1. cubic double perovskite Sr2AlNbO6: HSE06+BSE E_B of the lowest-lying direct exciton 0.954 eV, RI at 589 nm (incl. excitons) 2.110
2. Mo1 Si1 Zr1 (0 0 1) surface in Pnma, 4.1 Å thick film: r2SCAN mean density of states in a window of roughly ±0.2 eV centred on E_F 1.008 states/eV per atom